Formula & Symmetry & Functional & Unit cell volume [Å³] & Number of atoms in the cell & Volume per atom [Å³] \\
\hline
TiZnIn$_{2}$ & P4/mmm & optB86b-vdW & 74.26 & 4 & 18.56 \\